Within r2SCAN, Au₃InSb₂ (gold indium antimonide) (space group Cmcm) is found to have a maximum first-shell In–neighbour separation r_max of 2.887 angstrom.